Computed values

formula & space group & method & remark & result \\
\hline
Ba4ClF7 & Pm & r²SCAN & - & cell volume V 247.2 Å³; number of atoms in the cell 12 \\
LiBaGe2 & Pnma & r²SCAN & - & unit-cell volume 408.2 Å³; number of atoms in the cell 16 \\
PbIn2O5 & Pnma & r²SCAN & - & unit-cell volume (Z = 4) 421.8 Å³; volume per atom 13.18 Å³ \\
Y2Sn3 & Cmcm & HISS & - & conventional cell volume (Z = 4) 562.2 Å³; volume per atom 28.11 Å³ \\
Ho8FeRh4B12 & C2/m & GGA-PBE & - & volume of the conventional unit cell 707.0 Å³; number of formula units Z 2 \\
ordered Mg0.25Cd0.75S & Pmm2 & r2SCAN+SOC & - & unit cell volume 197.2 Å³; number of atoms in the cell 8 \\
CdZnSSe & Pmm2 & GGA-PBE & - & unit cell volume 98.88 Å³; number of formula units Z 1 \\
CsRbGeOS2 & C2/m & r2SCAN+rVV10 & - & volume of the conventional unit cell (Z = 4) 702.0 Å³ \\
B2 LaMg & Pm-3m & r²SCAN & - & volume of the conventional unit cell (2 atoms) 63.04 Å³; volume per atom 31.52 Å³ \\
ordered In0.5Al0.5P & P3m1 & PET-OMAD-S (machine-learned potential) & - & cell volume (4 atoms) 91.33 Å³ \\
SnClF & Pnma & optB86b-vdW & - & cell volume 265.1 Å³; number of atoms in the cell 12 \\
Zn2Mn2S3Te & Pm & MACE-MPA-0 (machine-learned potential) & - & unit-cell volume 175.2 Å³; number of formula units Z 1; volume per atom 21.90 Å³ \\
BaRa3F8 & Pm-3m & HISS & - & cell volume 254.1 Å³; number of formula units Z 1; volume per atom 21.18 Å³ \\
NbVSe5 & Pmn21 & PET-OMAD-S (machine-learned potential) & doubtful: it relaxed to a cell whose proportions differ from the given one's by over 8% & conventional cell volume (Z = 2) 354.7 Å³; volume per atom 25.33 Å³ \\
Pb2H6Zn & P21/c & optB88-vdW & - & volume of the conventional unit cell (Z = 2) 292.7 Å³ \\
Ca5MgSe6 & P-62m & GGA-PBEsol & - & volume of the conventional unit cell 359.7 Å³; number of atoms in the cell 12; volume per atom 29.97 Å³ \\
PtNiSi2 & Pmn21 & GGA-PBE & - & unit cell volume 111.1 Å³; number of formula units Z 2 \\
Li2MgSb & F-43m & r²SCAN & - & unit cell volume 329.3 Å³; number of formula units Z 4; volume per atom 20.58 Å³ \\
Rb3MnBr5 & Cmcm & r2SCAN+rVV10 & - & conventional cell volume 1175 Å³; number of atoms in the cell 36 \\
CoSnWO6 & P2/c & r2SCAN+U+rVV10 & - & unit cell volume 806.4 Å³; number of formula units Z 8 \\
Pb3S2Se & C2/m & PET-OMat-S (machine-learned potential) & - & cell volume V 672.9 Å³; number of atoms in the cell 24 \\
CaPdP & P63/mmc & MACE-MPA-0 (machine-learned potential) & - & cell volume (Z = 2) 120.1 Å³ \\
HgCdS2 & Cm & Stillinger-Weber (force field) & - & conventional cell volume 599.6 Å³; number of formula units Z 6 \\
ordered Hf0.5Zr0.5S2 & C2/m & PBE+D3(BJ) & - & volume of the conventional unit cell 259.9 Å³; number of atoms in the cell 12 \\